Calculated properties

the (010) SnGe2Te6 surface (C2/c) (12.3 Å thick film) was studied in PET-OMat-S (machine-learned potential), where its surface energy σ equals 0.17 J m⁻².

Within r2SCAN meta-GGA, Zr4O5N2 (P1) is found to have a stiffness matrix element C24 of 0.5 GPa, a stiffness matrix element C25 of -0.2 GPa, a stiffness matrix element C26 of 28.7 GPa, a stiffness matrix element C34 of -0.2 GPa, a stiffness matrix element C35 of 0.5 GPa and a stiffness matrix element C36 of -32.7 GPa.

amorphous B78H22 at 1.967 g/cm³ was studied in r2SCAN+rVV10 (remark: a learned potential made the glass; the alloy has partly unmixed), where its hydrostatic pressure equals 1.9 GPa.

Ca8Ir2In (C2) was studied in r2SCAN meta-GGA, where its Ir 5d orbital occupancy per atom equals 8.9, its occupied Ir 5d band center relative to the Fermi level equals -1.92 eV, its In 5s orbital occupancy per atom equals 1.7, its occupied In 5s band center relative to the Fermi level equals -5.39 eV, its In 5p orbital occupancy per atom equals 3.5 and its occupied In 5p band center relative to the Fermi level equals -1.30 eV.

ordered Ge0.125Si0.875 (R3m) was studied in BEEF-vdW, where its volume equals 20.8 Å3/atom.

FeAs4 (C222_1) was studied in r2SCAN meta-GGA, where its B/G ratio equals 1.28, its compressional wave velocity equals 5.80 km s⁻¹, its shear wave velocity equals 3.59 km s⁻¹, its average elastic wave velocity vm equals 3.96 km s⁻¹, its Debye temperature equals 454 K and its minimum lattice contribution to the thermal conductivity equals 1.1 W/(m K).

CoFeRh4S8 (F-43m) was studied in r2SCAN meta-GGA, where its μ_Co equals -2.14 μ_B and its μ_Fe equals 3.08 μ_B.

TiNb2Rh (P4mm) was studied in r2SCAN meta-GGA, where its (ρλ)_max (worst transport axis) equals 16.6 ×10⁻¹⁶ Ω m².